DFT results

## ErPmNa2Te4 [P2/m]
r²SCAN+rVV10 results
volume of the unit cell (Z = 1): 251.8 Å³

## Y3AlC [Pm-3m]
r²SCAN results
volume of the unit cell: 116.7 Å³
number of atoms in the cell: 5